Calculated properties

According to r2SCAN+D3(BJ), Br8MgPb2Zn (C2/m) has a volume of the unit cell of 734.3 Å³ and a number of formula units Z of 2.